{"formula": "Cr3O8", "sg": "Pnnm", "xc": "r²SCAN+U", "electron effective mass me* along the c direction [mₑ]": 1.4, "electron effective mass along the b axis [mₑ]": 14, "me*[100] [mₑ]": 17}
{"formula": "K2PdC2", "sg": "P-3m1", "xc": "r²SCAN", "electron effective mass in the ab plane [mₑ]": 0.75, "electron effective mass me* along the c direction [mₑ]": 0.22}
{"formula": "C₃H₆BrLiN₂", "sg": "P2₁/c", "xc": "r²SCAN+rVV10", "effective mass of electrons at an angle of 30° to the normal of the (100) plane [mₑ]": 2.7, "electron effective mass along the b axis [mₑ]": 3.8, "electron effective mass me* at 6° to [101̄] [mₑ]": 4.8}
{"formula": "Cs₃RuO₃", "sg": "Cmcm", "xc": "r²SCAN+rVV10", "me*[100] [mₑ]": 6.7, "electron effective mass me* along the c direction [mₑ]": 15, "electron effective mass along the b axis [mₑ]": 20}
{"formula": "Ba₂PbB₆O₁₂", "sg": "R3̄", "xc": "r²SCAN", "electron effective mass in the ab plane [mₑ]": 1.5, "electron effective mass me* along the c direction [mₑ]": 1.3}
{"formula": "PaO(PO₄)", "sg": "C2/c", "xc": "r²SCAN", "electron effective mass me* along the c direction [mₑ]": 13}
{"formula": "AgScCr₂O₈", "sg": "I4̄m2", "xc": "r²SCAN", "electron effective mass in the ab plane [mₑ]": 1.4, "electron effective mass me* along the c direction [mₑ]": 1.6}
{"formula": "La₂CeBr₆", "sg": "C2/m", "xc": "r²SCAN+rVV10", "electron effective mass along the b axis [mₑ]": 0.56, "electron effective mass me* at 26° to [101] [mₑ]": 1.7}
{"formula": "TlCO3", "sg": "R-3", "xc": "r²SCAN", "electron effective mass in the ab plane [mₑ]": 0.65, "electron effective mass me* along the c direction [mₑ]": 1.7}
{"formula": "CdGa₂I₆", "sg": "R3", "xc": "r²SCAN+rVV10", "electron effective mass in the ab plane [mₑ]": 0.44, "electron effective mass me* along the c direction [mₑ]": 0.63}
{"formula": "C-type RhP₃O₉", "xc": "r²SCAN", "electron effective mass along the b axis [mₑ]": 15, "effective mass of electrons at an angle of 6° to the normal of the (100) plane [mₑ]": 19, "effective mass mn* for electrons 6° away from the c axis [mₑ]": 36}
{"formula": "PdSeO3", "sg": "P21/m", "xc": "r²SCAN+rVV10", "effective mass of electrons at an angle of 21° to the normal of the (100) plane [mₑ]": 1.1, "effective mass mn* for electrons 21° away from the c axis [mₑ]": 3.4, "electron effective mass along the b axis [mₑ]": 8.6}
{"formula": "Rb₃La₂YO₆", "sg": "C2/m", "xc": "r²SCAN", "electron effective mass me* at 8° to [101] [mₑ]": 0.63, "electron effective mass along the b axis [mₑ]": 0.69, "electron effective mass me* at 13° to [101̄] [mₑ]": 0.74}
{"formula": "K₃Tm₂BiTe₆", "sg": "C2/m", "xc": "r²SCAN+rVV10", "electron m* at 9° relative to the a–b plane normal [mₑ]": 0.69, "conduction-band effective mass at 9° from the a axis [mₑ]": 1.2, "electron effective mass along the b axis [mₑ]": 1.4}
{"formula": "LiGdS₂", "sg": "R3̄m", "xc": "r²SCAN", "electron effective mass in the ab plane [mₑ]": 0.55, "electron effective mass me* along the c direction [mₑ]": 0.61}
{"formula": "p-dichlorobenzene (C₆H₄Cl₂)", "sg": "P2₁/c", "xc": "r²SCAN+rVV10", "electron effective mass along the b axis [mₑ]": 1.4, "conduction-band effective mass at 4° from the a axis [mₑ]": 2.9, "electron m* at 4° relative to the a–b plane normal [mₑ]": 13}
{"formula": "RbKCo2Cl8", "sg": "P-1", "xc": "r²SCAN+U+rVV10", "effective mass mn* for electrons 8° away from the c axis [mₑ]": 18, "effective mass of electrons at an angle of 8° to the crystallographic b axis [mₑ]": 40}
{"formula": "Ca₂TiO(PO₄)₂", "sg": "Cc", "xc": "r²SCAN", "effective mass of electrons in the [101] direction [mₑ]": 2.1, "electron effective mass me* at 5° to [101̄] [mₑ]": 5.0}
{"formula": "stillwellite-type PrGeBO₅", "sg": "P3₁", "xc": "r²SCAN", "electron effective mass in the ab plane [mₑ]": 0.52, "electron effective mass me* along the c direction [mₑ]": 0.58}
{"formula": "LiNbO₃", "sg": "Pbcm", "xc": "r²SCAN", "electron effective mass me* along the c direction [mₑ]": 0.51, "electron effective mass along the b axis [mₑ]": 0.99, "me*[100] [mₑ]": 1.2}
{"formula": "perovskite YRuO₃", "xc": "r²SCAN", "me*[100] [mₑ]": 2.5, "electron effective mass me* along the c direction [mₑ]": 2.7, "electron effective mass along the b axis [mₑ]": 3.9}
{"formula": "Li₂AgScBr₆", "sg": "R3", "xc": "r²SCAN+rVV10", "electron effective mass in the ab plane [mₑ]": 2.2, "electron effective mass me* along the c direction [mₑ]": 2.7}
{"formula": "Tl₂AuAsBr₆", "sg": "P1", "xc": "r²SCAN+rVV10", "electron effective mass me* at 13° to [101̄] [mₑ]": 0.29, "electron effective mass me* at 2° to [101] [mₑ]": 0.63, "electron effective mass at 13° from the normal to the ac plane [mₑ]": 0.81}
{"formula": "C₁₂H₁₂FeN₁₀O₂", "sg": "P2₁/c", "xc": "r²SCAN+rVV10", "electron effective mass me* at 8° to [101̄] [mₑ]": 2.8, "electron effective mass me* at 15° to [101] [mₑ]": 9.6, "electron effective mass along the b axis [mₑ]": 13}
{"formula": "ZrH₂S", "sg": "R3m", "xc": "r²SCAN", "electron effective mass in the ab plane [mₑ]": 0.39, "electron effective mass me* along the c direction [mₑ]": 2.6}
{"formula": "CsKTcO4", "sg": "P21/m", "xc": "r²SCAN", "electron effective mass along the b axis [mₑ]": 3.7, "conduction-band effective mass at 4° from the a axis [mₑ]": 4.6, "electron m* at 4° relative to the a–b plane normal [mₑ]": 25}
{"formula": "C₁₃H₁₂ClN₃O₄", "sg": "C2/c", "xc": "r²SCAN+rVV10", "electron effective mass me* along the c direction [mₑ]": 3.6}
{"formula": "Ag₄SBr₂", "sg": "P2₁/m", "xc": "r²SCAN+rVV10", "me*[100] [mₑ]": 0.33, "electron effective mass along the b axis [mₑ]": 0.43, "effective electron mass along c* [mₑ]": 0.60}
{"formula": "YSbO2S", "sg": "P21/m", "xc": "r²SCAN", "electron effective mass me* at 16° to [101̄] [mₑ]": 0.49, "electron effective mass along the b axis [mₑ]": 0.58, "electron effective mass me* at 5° to [101] [mₑ]": 4.0}
{"formula": "K₃(AsF₆)Cl₂", "sg": "C2/m", "xc": "r²SCAN", "electron effective mass along the b axis [mₑ]": 1.1, "effective mass mn* for electrons 17° away from the c axis [mₑ]": 1.1, "effective mass of electrons at an angle of 17° to the normal of the (100) plane [mₑ]": 1.2}
{"formula": "MnBrCl₂", "sg": "C2/m", "xc": "r²SCAN+U+rVV10", "electron m* at 21° relative to the a–b plane normal [mₑ]": 1.1, "electron effective mass along the b axis [mₑ]": 2.2, "electron effective mass me* at 19° to [101̄] [mₑ]": 35}
{"formula": "BeAl2B28", "sg": "P1", "xc": "r²SCAN", "electron effective mass me* at 15° to [11̄0] [mₑ]": 0.54, "electron m* at 16° relative to the a–b plane normal [mₑ]": 0.72, "electron effective mass me* at 20° to [110] [mₑ]": 2.1}